Simulation summary

At the r²SCAN level, tetragonal YZr2Al2 (P4/mbm, #127) shows an interband ε2 (0.5 eV) of 55, an interband ε2 (0.75 eV) of 24, an interband ε2 (1 eV) of 26, an interband ε2 (1.25 eV) of 20, an interband ε2 (1.5 eV) of 15 and an interband ε2 (2 eV) of 12.
According to r²SCAN, tetragonal TmCuAs2 (P4/nmm, #129) has an interband ε2 (0.5 eV) of 24, an interband ε2 (0.75 eV) of 21, an interband ε2 (1 eV) of 12, an interband ε2 (1.25 eV) of 11, an interband ε2 (1.5 eV) of 11 and an interband ε2 (2 eV) of 13.
According to r²SCAN, orthorhombic LaRu2GeC (Cmcm, #63) has an interband ε2 (0.5 eV) of 52, an interband ε2 (0.75 eV) of 30, an interband ε2 (1 eV) of 25, an interband ε2 (1.25 eV) of 26, an interband ε2 (1.5 eV) of 20 and an interband ε2 (2 eV) of 17.
At the r²SCAN level, hexagonal BaPdAl9 (P6_3/mmc, #194) shows an interband ε2 (3 eV) of 18 and an interband ε2 (5 eV) of 3.8.
At the r²SCAN level, orthorhombic ScZn3 (Pnma, #62) shows an interband ε2 (3 eV) of 11 and an interband ε2 (5 eV) of 10.
At the r²SCAN level, rhombohedral Y2Ir7 (R-3m, #166) shows an interband ε2 (3 eV) of 17 and an interband ε2 (5 eV) of 8.6.
According to r²SCAN, tetragonal Ti3Ga4 (I4/mmm, #139) has an interband ε2 (3 eV) of 13 and an interband ε2 (5 eV) of 14.
According to r²SCAN, cubic ScTaFe2 (Fm-3m, #225) has an interband ε2 (0.5 eV) of 56, an interband ε2 (0.75 eV) of 36, an interband ε2 (1 eV) of 35, an interband ε2 (1.25 eV) of 29, an interband ε2 (1.5 eV) of 26 and an interband ε2 (2 eV) of 24.
According to r²SCAN+rVV10, rhombohedral Zn3InSb3 (R-3, #148) has an interband ε2 (0.5 eV) of 53, an interband ε2 (0.75 eV) of 32, an interband ε2 (1 eV) of 27, an interband ε2 (1.25 eV) of 18, an interband ε2 (1.5 eV) of 17 and an interband ε2 (2 eV) of 17.
According to r²SCAN, cubic ScAuZnIn (F-43m, #216) has an interband ε2 (0.5 eV) of 5.7, an interband ε2 (0.75 eV) of 14, an interband ε2 (1 eV) of 13, an interband ε2 (1.25 eV) of 30, an interband ε2 (1.5 eV) of 51 and an interband ε2 (2 eV) of 20.
At the r²SCAN level, monoclinic CsPt2B2 (C2/m, #12) shows an interband ε2 (0.5 eV) of 0.00, an interband ε2 (0.75 eV) of 0.01, an interband ε2 (1 eV) of 0.14, an interband ε2 (1.25 eV) of 0.14, an interband ε2 (1.5 eV) of 0.13 and an interband ε2 (2 eV) of 0.73.
According to r²SCAN, tetragonal Au13Zn3 (P4mm, #99) has an interband ε2 (0.5 eV) of 121, an interband ε2 (0.75 eV) of 90, an interband ε2 (1 eV) of 35, an interband ε2 (1.25 eV) of 17, an interband ε2 (1.5 eV) of 8.7 and an interband ε2 (2 eV) of 3.8.
At the r²SCAN level, tetragonal Y5Mg4Ru (P4/mmm, #123) shows an interband ε2 (3 eV) of 11 and an interband ε2 (5 eV) of 5.3.
At the r²SCAN level, tetragonal NbPdGa2 (P4/mmm, #123) shows an interband ε2 (0.5 eV) of 29, an interband ε2 (0.75 eV) of 34, an interband ε2 (1 eV) of 34, an interband ε2 (1.25 eV) of 29, an interband ε2 (1.5 eV) of 25 and an interband ε2 (2 eV) of 19.
At the r²SCAN level, orthorhombic V2Si (Pnma, #62) shows an interband ε2 (3 eV) of 20 and an interband ε2 (5 eV) of 9.9.
According to r²SCAN, cubic V6PtGa (Pm-3, #200) has an interband ε2 (0.5 eV) of 108, an interband ε2 (0.75 eV) of 48, an interband ε2 (1 eV) of 57, an interband ε2 (1.25 eV) of 57, an interband ε2 (1.5 eV) of 44 and an interband ε2 (2 eV) of 35.